Calculated properties

CaMn2O4 (space group Pbcn) by r2SCAN+U → calculated smallest direct band-gap energy Eg,dir 2.24 eV
4H hexagonal metallic silver by HSE06 → lowest zone-center optical phonon frequency (negative if imaginary) 44.31 cm⁻¹
Cu2PbS3 (space group Cc) by PET-OMAD-S (machine-learned potential) (remark: without LO-TO splitting) → ω_max(Γ) 304 cm⁻¹
C14H18Cl2N2O2 (space group P-1) by r2SCAN+rVV10 → electron band mass 3.70 m₀
alpha-Si3N4 (space group P31c), As on N's site, site 6c at 0.0 0.69 0.04 by r2SCAN with HSE06 band edges (remark: further charges may be stable) → ZPL position for electron capture by a center of charge +1 4.79 eV, relaxation energy for electron capture in charge state +1 0.78 eV, average vibrational quantum for electron capture by a centre of charge +1 79 meV, lower bound on the Huang–Rhys factor S for electron capture in charge state +1 9.9, classical CC-diagram barrier to nonradiative electron trapping by a defect of charge +1 5.11 eV, emission maximum assuming radiative electron capture by a center of charge +1 4.00 eV
Ba2ZnSeO6 (space group Fm-3m), +2.4% strain applied along the [001] axis by BEEF-vdW → calculated electronic band gap 0.0 eV
Sc2AuAl2 (space group P4/mbm) by r2SCAN (remark: metallic, and in good metals electrons carry most of the heat) → K/G 2.18, longitudinal sound velocity 5.12 km/s, shear-wave speed cs 2.73 km/s, vm 3.05 km/s, Debye temperature (ΘD) 340 K, minimum lattice thermal conductivity 0.82 W/mK
PuHSe (space group P-6m2) by r2SCAN → occupied Se 4p band centre relative to EF -3.04 eV
TlPuBr5 (space group C2/c) by r2SCAN+rVV10 shifted to the HSE06 gap → calculated E_onset − Eg 0.17 eV, photon energy hν at the 10 per micron onset of direct absorption 2.31 eV, direct absorption coefficient at 589 nm 4.8 per μm, theoretical maximum power conversion efficiency of a 0.5 μm thick solar cell from direct absorption 23.7 %
ordered GaTa0.25Nb0.75O4 (space group C2), -1.2% strain applied along the [001] axis by PET-OMat-S+D3(BJ) (machine-learned potential) → strain energy 1.272 meV/atom, uniaxial stress (tension positive) -3.116 GPa
cubic double perovskite Rb2KBiF6 (100), top layer KBiF4, then F, from the bulk band edges by r2SCAN → surface ionization potential (IP) 4.4 eV
Y3ScAl8 (space group R3m) by r2SCAN (remark: metallic, and in good metals electrons carry most of the heat) → K/G 1.25, longitudinal sound velocity 6.97 km/s, shear-wave speed cs 4.33 km/s, vm 4.77 km/s, Debye temperature (ΘD) 527 K, minimum lattice thermal conductivity 1.2 W/mK